Computed values

YAgCdCl<sub>6</sub> [P-31c, #163] by r2SCAN+rVV10 -> volume per atom 25.4 Å3/atom
LaPtAs [I41md], (110) surface, 5.9 Å film by r²SCAN -> specific surface energy 0.95 J/m²
Ca<sub>4</sub>P<sub>6</sub>O<sub>19</sub> [P-1, #2], calcium vacancy, 2i position, fractional coordinates 0.19, 0.01, 0.63 by r2SCAN with HSE06 band edges (remark: further charges may be stable) -> E(−2/−1) - E<sub>VBM</sub> 2.54 eV, E<sub>CBM</sub> - E(−2/−1) 4.90 eV
ScZn<sub>2</sub>Ge [P4/mmm, #123] by r²SCAN -> Sc-site V<sub>zz</sub> 0.47 ×10²¹ V/m², quadrupole asymmetry parameter for scandium 0.00, size of the Sc NMR quadrupolar coupling C<sub>Q</sub> 2.48 MHz, highest-frequency Sc NQR line 0.531 MHz, Zn-site V<sub>zz</sub> -2.76 ×10²¹ V/m², quadrupole asymmetry parameter for zinc 0.94